Simulation summary

Ti12NiZn3 (P4/mmm) was studied in r²SCAN (remark: metallic, and in good metals electrons carry most of the heat), where its ratio of bulk modulus to shear modulus equals 2.71, its longitudinal sound velocity equals 5.50 km s⁻¹, its sound velocity vT (shear mode) equals 2.73 km s⁻¹, its average elastic wave velocity vm equals 3.07 km s⁻¹, its θ_Debye equals 364 K and its κph,min equals 0.97 W/m-K.
Zr3Ti2Cu3 (Immm) was studied in r²SCAN (remark: metallic, and in good metals electrons carry most of the heat), where its ratio of bulk modulus to shear modulus equals 3.51, its longitudinal sound velocity equals 4.94 km s⁻¹, its sound velocity vT (shear mode) equals 2.24 km s⁻¹, its average elastic wave velocity vm equals 2.53 km s⁻¹, its θ_Debye equals 291 K and its κph,min equals 0.78 W/m-K.
Within r²SCAN, Ba3Pd4Ga4 (I-43m) (remark: metallic, and in good metals electrons carry most of the heat) is found to have a ratio of bulk modulus to shear modulus of 2.89, a longitudinal sound velocity of 3.70 km s⁻¹, a sound velocity vT (shear mode) of 1.80 km s⁻¹, an average elastic wave velocity vm of 2.02 km s⁻¹, a θ_Debye of 210 K and a κph,min of 0.49 W/m-K.
Pt3Ge4 (R-3m) was studied in r²SCAN (remark: metallic, and in good metals electrons carry most of the heat), where its ratio of bulk modulus to shear modulus equals 5.23, its longitudinal sound velocity equals 3.95 km s⁻¹, its sound velocity vT (shear mode) equals 1.54 km s⁻¹, its average elastic wave velocity vm equals 1.75 km s⁻¹, its θ_Debye equals 200 K and its κph,min equals 0.58 W/m-K.
V5Mo2Al2 (P-1) was studied in r²SCAN (remark: metallic, and in good metals electrons carry most of the heat), where its ratio of bulk modulus to shear modulus equals 2.72, its longitudinal sound velocity equals 6.11 km s⁻¹, its sound velocity vT (shear mode) equals 3.04 km s⁻¹, its average elastic wave velocity vm equals 3.41 km s⁻¹, its θ_Debye equals 419 K and its κph,min equals 1.2 W/m-K.
BaGeS3 (C2/m) was studied in r2SCAN+rVV10, where its ratio of bulk modulus to shear modulus equals 2.41, its longitudinal sound velocity equals 3.75 km s⁻¹, its sound velocity vT (shear mode) equals 1.94 km s⁻¹, its average elastic wave velocity vm equals 2.17 km s⁻¹, its θ_Debye equals 219 K and its κph,min equals 0.49 W/m-K.
Within r2SCAN+rVV10, C10H20MgO12 (P-1) is found to have a ratio of bulk modulus to shear modulus of 2.21, a longitudinal sound velocity of 4.97 km s⁻¹, a sound velocity vT (shear mode) of 2.64 km s⁻¹, an average elastic wave velocity vm of 2.95 km s⁻¹, a θ_Debye of 434 K and a κph,min of 1.4 W/m-K.
Within r²SCAN, Ag2InSn (Amm2) (remark: metallic, and in good metals electrons carry most of the heat) is found to have a ratio of bulk modulus to shear modulus of 4.31, a longitudinal sound velocity of 3.16 km s⁻¹, a sound velocity vT (shear mode) of 1.33 km s⁻¹, an average elastic wave velocity vm of 1.50 km s⁻¹, a θ_Debye of 161 K and a κph,min of 0.42 W/m-K.
Zr5AgSn3 (P63/mcm) was studied in r²SCAN (remark: metallic, and in good metals electrons carry most of the heat), where its ratio of bulk modulus to shear modulus equals 1.96, its longitudinal sound velocity equals 4.97 km s⁻¹, its sound velocity vT (shear mode) equals 2.74 km s⁻¹, its average elastic wave velocity vm equals 3.06 km s⁻¹, its θ_Debye equals 326 K and its κph,min equals 0.75 W/m-K.
FeSO3·3H2O (P21/c) was studied in r2SCAN+U+rVV10, where its ratio of bulk modulus to shear modulus equals 2.09, its longitudinal sound velocity equals 5.05 km s⁻¹, its sound velocity vT (shear mode) equals 2.73 km s⁻¹, its average elastic wave velocity vm equals 3.05 km s⁻¹, its θ_Debye equals 437 K and its κph,min equals 1.4 W/m-K.
NaAuH2 (R-3m) was studied in r²SCAN, where its ratio of bulk modulus to shear modulus equals 2.48, its longitudinal sound velocity equals 2.34 km s⁻¹, its sound velocity vT (shear mode) equals 1.20 km s⁻¹, its average elastic wave velocity vm equals 1.34 km s⁻¹, its θ_Debye equals 164 K and its κph,min equals 0.44 W/m-K.
As measured, Al2O3 (R-3c) has a longitudinal speed of sound of 10.845 km/s (polycrystal, 298 K, sintered, ultrasonic interference). As measured, Al2O3 (corundum, R-3c) has a transverse speed of sound of 6.4 km/s. As measured, Al2O3 (phase not stated) has a Debye temperature of 1030 K. Al2O3 (C2/c) was studied in r²SCAN, where its ratio of bulk modulus to shear modulus equals 1.75, its longitudinal sound velocity equals 10.2 km s⁻¹, its sound velocity vT (shear mode) equals 5.78 km s⁻¹, its average elastic wave velocity vm equals 6.43 km s⁻¹, its θ_Debye equals 914 K and its κph,min equals 2.8 W/m-K.